DFT results

## Na$_2$KAsO$_4$ in Pmn2$_1$, no. 31
HSE06 results
theoretical VBM–CBM gap: 5.45 eV

## CuNi9O10 in P-1
r2SCAN results
theoretical VBM–CBM gap: 0.49 eV

## K2O2 in Cmce
HSEsol results
theoretical VBM–CBM gap: 4.08 eV

## B$_2$S$_2$O$_9$ in C2, no. 5
HSE06 results
theoretical VBM–CBM gap: 9.10 eV

## high-temperature barium metasilicate, under an applied pressure of 3 GPa
SCAN+rVV10 results
theoretical VBM–CBM gap: 5.46 eV

## K2LiInBi2 in Ibam
HSE06 results
theoretical VBM–CBM gap: 0.66 eV

## Ni$_2$CoW in I4/mmm, no. 139
PBEsol+DMFT results
theoretical VBM–CBM gap: 0.00 eV

## MnMoAs$_2$ in Pmn2$_1$, no. 31
HSE06 results
theoretical VBM–CBM gap: 0.00 eV